First-principles data

Within DFT (r2SCAN), orthorhombic HfRuPtCu [No. 47] is found to have a log moment slope with log volume of 5.47 and a hydrostatic bulk modulus of 213 GPa. tetragonal UNBr [No. 129] was studied in r2SCAN+rVV10, where its elastic constant (C11) equals 175 GPa, its elastic constant (C12) equals 62.1 GPa, its elastic constant (C13) equals 36.9 GPa, its elastic constant (C33) equals 27.9 GPa, its elastic constant (C44) equals 37.2 GPa and its elastic constant (C66) equals 93.0 GPa. monoclinic EuCl3 [No. 11] (at 300 K) was studied in r2SCAN+rVV10, where its cubic forces at classical thermal displacements percent of harmonic equals 22, its four phonon percent of heat carrying phonons scattering equals 5 and its tunnelling percent of conductivity equals 13. Within DFT (r2SCAN), cubic TiRh7 [No. 225] is found to have a root-mean-square Fermi velocity of 5.67 10⁵ m/s, a plasma frequency along a of 6.86 eV, a plasma frequency along b of 6.86 eV and a plasma frequency along c of 6.86 eV. Within DFT (r2SCAN), a disordered solid solution of Cu2ZnSn0.125Ge0.875S4 [No. 31] is found to have a mixing energy of 1.5 meV/atom, an interaction parameter of 0.113 eV per shared site, a density of 4.43 g/cm³ and a volume above Vegard's law of 0.0 %. Within PBEsol+DMFT, Co2Pt [Cmcm] (-1.2% uniaxial strain along [100]) is found to have a largest lasting moment of a d shell in the paramagnet of 0.969 μB, a largest instantaneous moment of a d shell of 1.691 μB and a mass enhancement of the quasiparticles of 2.316. monoclinic Na2ZnHfSeS3 [No. 8] was studied in DFT (LDA) (remark: doubtful: it includes the strain energy of another functional's geometry), where its energy of formation equals -1.13 eV/atom. Within r2SCAN+rVV10, the (100) surface of BaLaO [P4/nmm] (ending in BaLaO over BaLaO) is found to have a surface energy of 0.62 J/m2.